First-principles data

tetragonal Cu2GaSnTe4 (space group I-42m, No. 121) | r2SCAN+rVV10 | reflectivity for light of wavelength 450 nm: 33 % | reflectivity for light of wavelength 550 nm: 34 % | reflectivity for light of wavelength 633 nm: 35 % | reflectivity for light of wavelength 650 nm: 34 %